Calculated properties

1. NbRuGa (space group P$\bar{6}$2m, #189): DFT (r2SCAN) CIE L* 82, redness (a*) -1, CIELAB b* 3, C*$_{ab}$ 3
2. CoPd6Cu (space group Fm-3m): DFT (r2SCAN) CIE L* 86, redness (a*) 2, CIELAB b* 3, C*$_{ab}$ 4
3. Ti2V2W3 (space group R-3m): DFT (r2SCAN) CIE L* 77, redness (a*) 2, CIELAB b* 2, C*$_{ab}$ 3
4. NiPt$_2$Cu (space group R$\bar{3}$m, #166): DFT (r2SCAN) CIE L* 85, redness (a*) 1, CIELAB b* 2, C*$_{ab}$ 2
5. Y$_4$Ge$_2$C (space group Cmce, #64): DFT (r2SCAN) CIE L* 72, redness (a*) -4, CIELAB b* 5, C*$_{ab}$ 6
6. Y2ZnBi4 (space group P-4m2): r2SCAN+rVV10 CIE L* 76, redness (a*) 1, CIELAB b* -3, C*$_{ab}$ 4
7. Y$_3$Te$_2$S (space group I4/mmm, #139): r2SCAN+rVV10 CIE L* 64, redness (a*) 19, CIELAB b* 23, C*$_{ab}$ 30
8. Au$_7$Al (space group Fm$\bar{3}$m, #225): DFT (r2SCAN) CIE L* 82, redness (a*) 11, CIELAB b* 10, C*$_{ab}$ 14
9. Zr$_{10}$Bi$_7$ (space group P$\bar{3}$1m, #162): DFT (r2SCAN) CIE L* 75, redness (a*) 2, CIELAB b* 4, C*$_{ab}$ 5
10. ScCoIrAl (space group F$\bar{4}$3m, #216): DFT (r2SCAN) CIE L* 74, redness (a*) -6, CIELAB b* 5, C*$_{ab}$ 8
11. Sr$_2$Au$_3$In$_4$Bi (space group P$\bar{4}$m2, #115): DFT (r2SCAN) CIE L* 80, redness (a*) 2, CIELAB b* 1, C*$_{ab}$ 2
12. PdPtCuIn (space group I$\bar{4}$m2, #119): DFT (r2SCAN) CIE L* 80, redness (a*) 1, CIELAB b* 3, C*$_{ab}$ 3
13. NiAu$_3$ (space group I4/mmm, #139): DFT (r2SCAN) CIE L* 82, redness (a*) 0.00, CIELAB b* 2, C*$_{ab}$ 2
14. MnPdTe$_2$ (space group R3m, #160): r2SCAN+rVV10 CIE L* 65, redness (a*) 3, CIELAB b* 14, C*$_{ab}$ 15
15. IrPtZn6 (space group Pmm2): DFT (r2SCAN) CIE L* 80, redness (a*) 2, CIELAB b* 7, C*$_{ab}$ 7
16. MgIn$_2$GaSn$_2$ (space group Ibam, #72): DFT (r2SCAN) CIE L* 90, redness (a*) 0.00, CIELAB b* 0.00, C*$_{ab}$ 0.00
17. Mg6Rh2Ag (space group P-3m1): DFT (r2SCAN) CIE L* 76, redness (a*) 3, CIELAB b* -2, C*$_{ab}$ 3
18. GaSnBi$_2$ (space group P4/mmm, #123): r2SCAN+rVV10 CIE L* 91, redness (a*) 0.00, CIELAB b* 0.00, C*$_{ab}$ 0.00
19. HfTi$_5$C$_3$ (space group C2/m, #12): DFT (r2SCAN) CIE L* 71, redness (a*) -2, CIELAB b* -1, C*$_{ab}$ 2
20. Ta2NbIr (space group Ama2): DFT (r2SCAN) CIE L* 83, redness (a*) 1, CIELAB b* -2, C*$_{ab}$ 2
21. LaY$_2$Si$_6$ (space group P6/mmm, #191): DFT (r2SCAN) CIE L* 86, redness (a*) 0.00, CIELAB b* 4, C*$_{ab}$ 4
22. YAu$_2$Ga (space group P6$_3$/mmc, #194): DFT (r2SCAN) CIE L* 72, redness (a*) 3, CIELAB b* 2, C*$_{ab}$ 4
23. Ti2CAs (space group R3m): DFT (r2SCAN) CIE L* 75, redness (a*) 2, CIELAB b* 1, C*$_{ab}$ 3
24. ZrPdAuGa (space group F$\bar{4}$3m, #216): DFT (r2SCAN) CIE L* 75, redness (a*) 2, CIELAB b* 8, C*$_{ab}$ 8
25. Y$_4$Bi$_3$Te (space group I4/mmm, #139): r2SCAN+rVV10 CIE L* 68, redness (a*) -1, CIELAB b* -1, C*$_{ab}$ 1
26. NdAuAl (space group Pnma, #62): DFT (r2SCAN) CIE L* 77, redness (a*) 2, CIELAB b* 10, C*$_{ab}$ 11
27. SrSnGe (space group P6$_3$/mmc, #194): DFT (r2SCAN) CIE L* 74, redness (a*) 2, CIELAB b* -3, C*$_{ab}$ 4
28. Mg9InSn2 (space group P4/mmm): DFT (r2SCAN) CIE L* 90, redness (a*) -1, CIELAB b* 1, C*$_{ab}$ 1
29. Mg$_3$Au$_2$In$_3$ (space group P$\bar{6}$2m, #189): DFT (r2SCAN) CIE L* 93, redness (a*) 1, CIELAB b* 1, C*$_{ab}$ 1
30. Mg4TiNb3N8 (space group R-3m): DFT (r2SCAN) CIE L* 56, redness (a*) -6, CIELAB b* -14, C*$_{ab}$ 15
31. Ba2Zn4SnGe3 (space group P-4m2): DFT (r2SCAN) CIE L* 77, redness (a*) 0.00, CIELAB b* -5, C*$_{ab}$ 5
32. V$_2$FePt (space group P4/mmm, #123): DFT (r2SCAN) CIE L* 83, redness (a*) 0.00, CIELAB b* -1, C*$_{ab}$ 1